Computed values

According to PBEsol, SnGe4SSe4 (R3m) (-3% uniaxial strain along [0001], other dimensions held) (remark: doubtful: it relaxed to a cell whose proportions differ from the given one's by over 8%; without LO-TO splitting) has a highest zone-center phonon frequency of 232 cm-1.
At the rev-vdW-DF2 level, Lu₂S₂Se (Immm) (remark: without LO-TO splitting) shows a highest zone-center phonon frequency of 320 cm-1.